When strontiofluorite (strontium fluoride) (biaxial ε∥ = +0.75%, (110) plane) is calculated with DFT-PBEsol, the lowest zone-center optical phonon frequency (negative if imaginary) is 206.8 cm^-1, the mean phonon thermal conductivity κph at a temperature of 300 K is 7.735 W/m·K and the directionally averaged lattice thermal conductivity at room temperature without isotope scattering is 7.745 W/m·K. Experimentally, unstrained SrF2 (Fm-3m) has a thermal conductivity of 8.5 W/(m K) (single crystal).
When Li2CoN in P6/mmm is calculated with DFT-r2SCAN, the magnetization M is 0.00 Bohr magnetons per atom.
When a free-standing 2D crystal of ordered W0.5Mo0.5Te2 in Pmn2_1 (N = 2 layers) is calculated with PBE+D3(BJ), the energy of cleavage is 0.59 J m⁻².
We ran GFN1-xTB (tight binding) on 2H-WS2 in P63/mmc (remark: doubtful: it relaxed to a cell whose proportions differ from the given one's by over 8%) and found that its second-order elastic constant C33 is 81.94 GPa, its second-order elastic constant C44 is 12.43 GPa and its Poisson's ratio (Hill) is 0.256.
We ran DFT-PBE on H8KMg2Ni in P-3m1 and found that its density is 1.89 g/cc, its formation energy ΔEcp relative to the most competing phases is 71 meV atom⁻¹, its cohesive energy is 2.36 eV atom⁻¹ and its total density of states (TDOS) at EF is 0.18 per eV per atom.
When SrTl5 in Cmmm (wavelength: 532, thickness: 10) is calculated with DFT-PBEsol, the b* value is -2, the C* is 3, the α_sol (flat surface) is 22 %, the visible light transmission (VLT) at 10 nm film thickness is 16 %, the hyperbolic bandwidth is 0.00 eV and the difference in %R between polarizations (λ = 532 nm) is 3 points.
When CuPt-ordered In0.5Al0.5P in R3m is calculated with DFT-PBE, the average volume per atom is 23.5 Å3/atom.
When CsI3Sc in P6_3/mmc is calculated with r2SCAN+rVV10, the ΔEf is -1.54 eV atom⁻¹.
When hafnium oxide (HfO2) in Pbcn is calculated with DFT-r2SCAN, the density is 9.51 g/cc and the cohesive energy is 7.79 eV atom⁻¹. Experiment gives HfO2 (monoclinic, P21/c) a cohesive energy of 7.81 eV per atom (atomization enthalpy at 298 K, thermochemical cycle). Experiment gives HfO2 (phase not stated) a density of 10.2 g/cm³.
When N3Th2V in Immm is calculated with DFT-r2SCAN, the magnetization M is 0.00 Bohr magnetons per atom.
We ran DFT-r2SCAN on the (112) face of LaPPt in I4_1md and found that its surface formation energy is 0.99 J m⁻².
When zinc-blende BP in F-43m (at 5 GPa) is calculated with GFN1-xTB (tight binding), the CBM effective mass is 0.51 m₀. As measured, BP (zincblende, F-43m) at ambient pressure has an electron mass of 0.67 m_e (300 K).